At the DFT-r2SCAN level, hexagonal Li3Sb shows a volume of the conventional unit cell (8 atoms) of 158.9 Å³.